Computed values

Te6TiZr2 (space group C2/m) by r²SCAN+rVV10 => volume-normalised absorption cross-section of a small spherical particle in water over 400–700 nm 17 μm²/μm³, volume-normalised absorption cross-section of a small spherical particle in water over 700–1350 nm 5.4 μm²/μm³
Al3Ga8Mg3 (space group Immm) by r²SCAN => volume-normalised absorption cross-section of a small spherical particle in water over 400–700 nm 6.1 μm²/μm³, volume-normalised absorption cross-section of a small spherical particle in water over 700–1350 nm 2.2 μm²/μm³
Au6BaIn4 (space group P-6) by r²SCAN => volume-normalised absorption cross-section of a small spherical particle in water over 400–700 nm 19 μm²/μm³, volume-normalised absorption cross-section of a small spherical particle in water over 700–1350 nm 3.1 μm²/μm³
Hf2PtZn (space group Amm2) by r²SCAN => volume-normalised absorption cross-section of a small spherical particle in water over 400–700 nm 19 μm²/μm³, volume-normalised absorption cross-section of a small spherical particle in water over 700–1350 nm 5.2 μm²/μm³
Ge2S3SnY6 (space group C2/m) by r²SCAN => volume-normalised absorption cross-section of a small spherical particle in water over 400–700 nm 17 μm²/μm³, volume-normalised absorption cross-section of a small spherical particle in water over 700–1350 nm 8.1 μm²/μm³
CoGa4Th (space group Cmcm) by r²SCAN => volume-normalised absorption cross-section of a small spherical particle in water over 400–700 nm 12 μm²/μm³, volume-normalised absorption cross-section of a small spherical particle in water over 700–1350 nm 4.2 μm²/μm³
HfIn2Zr (space group Cmmm) by r²SCAN => volume-normalised absorption cross-section of a small spherical particle in water over 400–700 nm 14 μm²/μm³, volume-normalised absorption cross-section of a small spherical particle in water over 700–1350 nm 6.8 μm²/μm³
GaNi4Zn3 (space group Pmma) by r²SCAN => volume-normalised absorption cross-section of a small spherical particle in water over 400–700 nm 26 μm²/μm³, volume-normalised absorption cross-section of a small spherical particle in water over 700–1350 nm 5.7 μm²/μm³
Si2V3W3 (space group R32) by r²SCAN => volume-normalised absorption cross-section of a small spherical particle in water over 400–700 nm 8.7 μm²/μm³, volume-normalised absorption cross-section of a small spherical particle in water over 700–1350 nm 3.2 μm²/μm³
Ba2RuIrSi2 (space group P-4m2) by r²SCAN+rVV10 => volume-normalised absorption cross-section of a small spherical particle in water over 400–700 nm 19 μm²/μm³, volume-normalised absorption cross-section of a small spherical particle in water over 700–1350 nm 8.4 μm²/μm³
PdZn3Zr12 (space group P4/mmm) by r²SCAN => volume-normalised absorption cross-section of a small spherical particle in water over 400–700 nm 17 μm²/μm³, volume-normalised absorption cross-section of a small spherical particle in water over 700–1350 nm 3.7 μm²/μm³
Hf3Ni4Si2 (space group P-62m) by r²SCAN => volume-normalised absorption cross-section of a small spherical particle in water over 400–700 nm 14 μm²/μm³, volume-normalised absorption cross-section of a small spherical particle in water over 700–1350 nm 4.8 μm²/μm³
Ir4Si4Sr3 (space group I-43m) by r²SCAN => volume-normalised absorption cross-section of a small spherical particle in water over 400–700 nm 19 μm²/μm³, volume-normalised absorption cross-section of a small spherical particle in water over 700–1350 nm 8.4 μm²/μm³
DyNi10Si2 (space group P4/nmm) by r²SCAN => volume-normalised absorption cross-section of a small spherical particle in water over 400–700 nm 15 μm²/μm³, volume-normalised absorption cross-section of a small spherical particle in water over 700–1350 nm 4.4 μm²/μm³
Ni3AgZn4 (space group R-3m) by r²SCAN => volume-normalised absorption cross-section of a small spherical particle in water over 400–700 nm 23 μm²/μm³, volume-normalised absorption cross-section of a small spherical particle in water over 700–1350 nm 5.7 μm²/μm³
La2BiNF (space group I-4m2) by r²SCAN => volume-normalised absorption cross-section of a small spherical particle in water over 400–700 nm 7.5 μm²/μm³, volume-normalised absorption cross-section of a small spherical particle in water over 700–1350 nm 20 μm²/μm³